Q: What does DFT-HSE06 give for N substituting for S (next to 1 Cu and 3 In) in CuInS2 (R3m) (1 in 14) (remark: doubtful: it includes the strain energy of another functional's geometry)?
A: The substitution energy is 1.86 eV.

Q: What does DFT-PBEsol give for MnAu2 (No. 139)?
A: The volume is 16.0 Å³/atom.

In experiments on HfO2 (phase not stated), the formation enthalpy is -271.5 kcal/mol (298 K).
Task: estimate the DFT-r2SCAN result for cotunnite HfO2 (Pnma).
Answer: energy of formation -3.69 eV/atom

Q: What does r2SCAN+rVV10 give for ZrWS3Se (No. 6) (under uniaxial strain of +4.5% in the [001] direction)?
A: The density of states within about 0.2 eV of the Fermi level is 0.623 states/eV per atom, the energy relative to the unstrained cell is 17.70 meV/atom and the uniaxial stress, positive in tension is 5.925 GPa.

Task: estimate the OFR2 result for TaMo2Se6 (No. 8) (-2.4% isotropic strain within the (001) plane).
Answer: density of states within about 0.2 eV of the Fermi level 0.437 states/eV per atom

Task: estimate the DFT-r2SCAN result for Sr3Mg4Ga4 (Immm).
Answer: volume 25.8 Å³/atom

Task: estimate the DFT-r2SCAN result for SrTe2O6 (No. 149).
Answer: quadrupole coupling size (O) 6.46 MHz and highest NQR line (O) 1.82 MHz

Task: estimate the DFT-r2SCAN result for ZnP (Pbca).
Answer: elastic constant (C11) 153 GPa, elastic constant (C12) 54.6 GPa, elastic constant (C13) 44.4 GPa, elastic constant (C22) 176 GPa, elastic constant (C23) 44.6 GPa and elastic constant (C33) 157 GPa

Q: What does BEEF-vdW give for Mg4Cu2In (No. 166)?
A: The energy of formation is -0.02 eV/atom.

Task: estimate the DFT-r2SCAN result for TaGeSi (No. 153).
Answer: states at the Fermi level per eV per atom of its element (Ta 5d) 0.79, states at the Fermi level per eV per atom of its element (Ge 4s) 0.031, states at the Fermi level per eV per atom of its element (Ge 4p) 0.14 and states at the Fermi level per eV per atom of its element (Si 3p) 0.14

Task: estimate the r2SCAN+rVV10 result for Sc2O3 (100) covered by Mg2SiO4 (010).
Answer: work of separation 2.39 J/m², shortest distance across 1.93 Å and interface dipole 0.563 eV

Task: estimate the PET-OMat-S (machine-learned potential) result for HfCuZn (No. 187).
Answer: energy of formation -0.18 eV/atom

Q: What does PET-OMat-S (machine-learned potential) give for Hf2Au3 (No. 129)?
A: The energy of formation is -0.60 eV/atom.

Task: estimate the r2SCAN+rVV10 result for TcI4 (P2/c).
Answer: distance to the next valence band of its spin 0.00 eV

Q: What does DFT-r2SCAN give for InPS4 (No. 82) (remark: signs depend on the cell's orientation)?
A: The second-harmonic coefficient (d31) is -20.2 pm/V and the second-harmonic coefficient (d14) is -19.8 pm/V.

Q: What does DFT-r2SCAN give for Cu15Al4Ge (P4/mmm)?
A: The states at the Fermi level is 0.26 per eV per atom.

Task: estimate the r2SCAN+U+rVV10 result for Cs3NiCl5 (No. 2).
Answer: mean Bader charge (Cs) 0.87 e, mean Bader charge (Ni) 1.14 e and mean Bader charge (Cl) -0.75 e

Task: estimate the r2SCAN with HSE06 band edges result for an aluminum-on-calcium antisite defect in CaAl2SiO6 (No. 9) (growth conditions giving the lowest defect formation energy).
Answer: formation energy with Fermi level in mid gap 1.47 eV

Q: What does DFT-r2SCAN give for Cd on top of ZnO (000-1)?
A: The interface energy is 0.66 J/m².

Task: estimate the r2SCAN + SOC result for holes in hexagonal GeSb4Te7 (No. 164) (remark: The undoped crystal's own electrons and holes change the coefficient by 10 μV/K or more up to 10¹⁸ per cm³ at 300 K, up to 10¹⁹ at 600 K and up to 10²⁰ at 900 K, and the second set's often at heavier doping and lower temperature too. Those values hang on the gap, and on giving electrons and holes the same relaxation time. r2SCAN usually makes a gap too narrow. HSE06 gives these bands a gap of 0.10 eV).
Answer: Seebeck coefficient at 900 K (doping 1e+20 per cm³) 185 μV/K and Seebeck coefficient at 900 K (doping 1e+21 per cm³) 64 μV/K

Task: estimate the DFT-r2SCAN result for Mg10TiSnO8(BO3)4 (No. 12).
Answer: mean Bader basin volume (Mg) 4.6 Å³, mean Bader basin volume (Ti) 6.9 Å³, mean Bader basin volume (Sn) 9.7 Å³, mean Bader basin volume (B) 1.5 Å³ and mean Bader basin volume (O) 14.0 Å³

Q: What does DFT-PBEsol give for InGaAlP3 (No. 186) (remark: doubtful)?
A: The static permittivity is 12.2.

Q: What does r2SCAN+rVV10 give for Ti3C2Ga (P63/mmc)?
A: The density of states within about 0.4 eV of the Fermi level is 0.275 states/eV per atom.

Q: What does HSE12s give for CoPdNi2N (P4/mmm) (remark: without LO-TO splitting)?
A: The top optical phonon is 645 cm-1.

Task: estimate the r2SCAN+rVV10 result for PrTbNBr3 (No. 12).
Answer: hole mass (along b) 0.82 m_e

Q: What does DFT-r2SCAN give for La4Pd12Al (No. 229)?
A: The permittivity at 633 nm (ε1) is 9.3 and the permittivity at 633 nm (ε2) is 16.

Task: estimate the DFT-r2SCAN result for Pt2CuIn (No. 225).
Answer: density 15.21 g/cm³, mean distance to the nearest neighbour 2.721 Å, lattice constant a 6.284 Å and mean distance from the In site to its 8 nearest neighbours 2.721 Å

Q: What does r2SCAN shifted to the HSE06 gap give for NaVOF4·H2O (No. 33)?
A: The refractive index at 589 nm (along a) is 1.63, the refractive index at 589 nm (along b) is 1.62 and the refractive index at 589 nm (along c) is 1.59.

Task: estimate the PET-OMAD-S (machine-learned potential) result for Sr2AgBi (No. 225).
Answer: energy of formation -0.63 eV/atom

Task: estimate the r2SCAN with HSE06 band edges result for copper incorporated on the magnesium sublattice in MgCN2 (No. 194).
Answer: transition level above valence band (+1/0) 0.76 eV, transition level below conduction band (+1/0) 4.21 eV, transition level above valence band (0/-1) 2.26 eV and transition level below conduction band (0/-1) 2.71 eV

Q: What does r2SCAN+rVV10 give for ordered WTe0.5S1.5 (No. 187)?
A: The calculated least direct gap is 0.49 eV and the calculated band gap with spin-orbit coupling is 0.00 eV.

Q: What does r2SCAN+rVV10 give for ScHCl2 (No. 194)?
A: The electrons per atom (filled shells, Sc 3d) is 1.7, the electrons per atom (filled shells, H 1s) is 1.2, the band centre from the valence band top (filled shells, H 1s) is -2.94 eV, the electrons per atom (filled shells, Cl 3p) is 5.4 and the band centre from the valence band top (filled shells, Cl 3p) is -2.81 eV.